r2SCAN+rVV10 gives Se-As glass (49 at.% As, balance Se) (remark: a learned potential made the glass; this method failed its lab check; its conductivities tend to be low) a vibrational thermal conductivity at 600 K in the Allen–Feldman model of 0.155 W m⁻¹ K⁻¹.

r2SCAN predicts that Cd4HgSSe4 in R3m ((0001) plane strained biaxially by -0.8%) (remark: without LO-TO splitting) has a top zone-centre optical mode of 275 1/cm.